Computed values

At the PBEsol with the coupling to phonons level, tetragonal Tc2CuIn8 (space group P4/mmm) shows a Sommerfeld constant γ of 34.89 mJ/(mol K²).